{"formula": "Hf2N2Se", "sg": "P63/mmc, No. 194", "xc": "DFT-HSE06", "calculated band gap E_g [eV]": 1.4}
{"formula": "Se4Sn", "sg": "I-42d, No. 122", "xc": "r²SCAN+rVV10", "mean atomic volume [A^3/atom]": 29}